Computed values

| crystal | space group | theory | result |
|---|---|---|---|
| F<sub>4</sub>ScTl | C2/c | r2SCAN+rVV10 | unit cell volume (Z = 4) 378.2 Å³ |
| CaNNi | P4/mmm | DFT (r2SCAN) | unit cell volume 44.40 Å³; number of formula units Z 1 |
| AlCuTi<sub>4</sub> | P4/mmm | PET-OMat-S (machine-learned potential) | unit cell volume (6 atoms) 96.39 Å³ |
| wurtsalt N<sub>2</sub>ZnZr | P3m1 | r2SCAN+D3(BJ)-ATM | unit cell volume (4 atoms) 48.78 Å³ |
| MnTe | P63/mmc | DFT-LDA | unit cell volume (Z = 2) 69.65 Å³; volume per atom 17.41 Å³ |
| Ca<sub>4</sub>SeSn<sub>4</sub>Te<sub>7</sub> | P4mm | DFT (r2SCAN) | unit cell volume 511.0 Å³; number of atoms in the cell 16; volume per atom 31.94 Å³ |
| Ni2AlGe3 | C2221 | DFT (r2SCAN) | unit cell volume 343.2 Å³; number of atoms in the cell 24; volume per atom 14.30 Å³ |
| cubic YOH | F-43m | r2SCAN+D3(BJ) | unit cell volume (Z = 4) 145.5 Å³; volume per atom 12.13 Å³ |